Simulation summary

[r²SCAN] CuLaAs2 [Fmm2]: cell volume = 670.7 Å³, number of formula units Z = 8
[vdW-DF3-opt1] BiSI [P3m1]: cell volume = 95.74 Å³, number of formula units Z = 1
[HSE06] HgCu2O3 [R-3m]: cell volume (hexagonal axes) = 210.6 Å³, number of formula units Z = 3
[r²SCAN] Ga3Cu12Ge [Pmm2]: cell volume (16 atoms) = 195.0 Å³
[PET-OMat-S (machine-learned potential)] Al3CuNiPdHf3 [P-6]: cell volume = 148.7 Å³, number of formula units Z = 1
[PBEsol] Ga3B2N5 [I-4m2]: cell volume = 178.5 Å³, number of atoms in the cell = 20
[PBEsol] InAg2SbSe4 [Fmm2]: cell volume (32 atoms) = 858.8 Å³
[HSE06+D3(BJ)] VWTa2S8 [Pmm2]: cell volume (Z = 1) = 211.0 Å³
[r²SCAN] Ga2NiS4 [P-3m1]: cell volume (7 atoms) = 140.3 Å³
[r²SCAN] TiTe2 [Fdd2]: cell volume (72 atoms) = 2166 Å³
[r²SCAN] ScZn2KS4 [P-3m1]: cell volume (16 atoms) = 341.1 Å³
[r2SCAN+rVV10] Zn3Cd3S4Se2 [Cm]: cell volume = 552.1 Å³, number of atoms in the cell = 24
[r²SCAN] Ru9MoTi2 [P-3m1]: cell volume = 168.0 Å³, number of atoms in the cell = 12, volume per atom = 14.00 Å³
[PBE] MnCdTe2 [R3m] (remark: not the ground state): cell volume (hexagonal axes, Z = 3) = 405.0 Å³
[r²SCAN] CoAl6 [Cmcm]: cell volume = 410.2 Å³, number of atoms in the cell = 28
[PBE] GaAl2In3P2As4 [C2]: cell volume (24 atoms) = 609.4 Å³